We ran r2SCAN+rVV10 on YF$_{3}$ (space group P6$_{3}$/mmc, #194) and found that its mass per unit volume is 5.61 g/cm^3, its energy relative to competing phases is 347 meV atom⁻¹ and its atomization energy per atom is 5.95 eV atom⁻¹. As measured, YF3 (Pnma) has a cohesive energy of 6.14 eV per atom (heats of formation). As measured, YF3 (orthorhombic YF3 type, Pnma) has a density of 5.069 g/cm³ (X-ray density, X-ray diffraction).

We ran r²SCAN on TaCu$_{2}$LaBa$_{2}$O$_{8}$ (space group P4/mmm, #123) and found that its mass per unit volume is 7.41 g/cm^3, its energy relative to competing phases is -22 meV atom⁻¹ and its atomization energy per atom is 5.97 eV atom⁻¹.

We ran r2SCAN+U on NiBa$_{2}$LiO$_{4}$ (space group I$\bar{4}$, #82) and found that its mass per unit volume is 5.54 g/cm^3 and its energy relative to competing phases is 137 meV atom⁻¹.

We ran r2SCAN+rVV10 on ZrSe (space group P6$_{3}$/mmc, #194) and found that its mass per unit volume is 7.01 g/cm^3, its atomization energy per atom is 5.68 eV atom⁻¹ and its total DOS at the Fermi energy is 0.303 per eV per atom.

We ran r2SCAN+rVV10 on CrLiSe$_{2}$ (space group I4$_{1}$/amd, #141) and found that its mass per unit volume is 4.95 g/cm^3, its atomization energy per atom is 3.67 eV atom⁻¹ and its total DOS at the Fermi energy is 0.116 per eV per atom.

When hexagonal RbTbTe₂ (space group P6₃/mmc, hexagonal) is calculated with GGA-PBE, the mass per unit volume is 5.43 g/cm^3.

We ran r2SCAN+D4 on MoCl$_{2}$ (space group C2/m, #12) and found that its mass per unit volume is 4.06 g/cm^3. Experimentally, MoCl2 (Cmce) has a density of 3.714 g/cm³ (298 K).

When BaBrO$_{4}$Cl (space group Cm, #8) is calculated with r²SCAN, the mass per unit volume is 3.94 g/cm^3 and the atomization energy per atom is 3.09 eV atom⁻¹.

When MnTl$_{2}$F$_{6}$ (space group P4/nmm, #129) is calculated with r2SCAN+U, the mass per unit volume is 6.14 g/cm^3.

We ran r2SCAN+rVV10 on MgLaSb$_{2}$ (space group P4/nmm, #129) and found that its mass per unit volume is 6.06 g/cm^3, its energy relative to competing phases is 62 meV atom⁻¹, its atomization energy per atom is 3.82 eV atom⁻¹ and its total DOS at the Fermi energy is 0.38 per eV per atom.

We ran r²SCAN on Fe$_{3}$U$_{2}$Si (space group P6$_{3}$/mmc, #194) and found that its mass per unit volume is 12.42 g/cm^3, its energy relative to competing phases is -16 meV atom⁻¹, its atomization energy per atom is 5.15 eV atom⁻¹ and its total DOS at the Fermi energy is 1.11 per eV per atom.

When Ba2CePtO6 (space group Fm-3m) is calculated with r²SCAN, the mass per unit volume is 7.81 g/cm^3, the energy relative to competing phases is -68 meV atom⁻¹ and the atomization energy per atom is 5.72 eV atom⁻¹.